Computed values

According to ensemble Monte Carlo (on r2SCAN's valleys corrected by HSE06), Zn₄CdSe₄S (Imm2, no. 44) has an electron ⟨v⟩ over the first 50 nm travelled at F = 100 kV/cm of 3.23 10⁷ cm/s and a v_drift (electrons, F = 100 kV/cm) of 0.95 10⁷ cm/s.
At the ensemble Monte Carlo (on r2SCAN's valleys corrected by HSE06) level, gamma-InSe (R3m, no. 160) shows an electron ⟨v⟩ over the first 50 nm travelled at F = 100 kV/cm of 3.51 10⁷ cm/s and a v_drift (electrons, F = 100 kV/cm) of 0.47 10⁷ cm/s.
At the ensemble Monte Carlo (on r2SCAN's valleys corrected by HSE06) level, Hg₂MgSe₂S (Cmc2₁, no. 36) shows an electron ⟨v⟩ over the first 50 nm travelled at F = 100 kV/cm of 3.29 10⁷ cm/s and a v_drift (electrons, F = 100 kV/cm) of 0.96 10⁷ cm/s.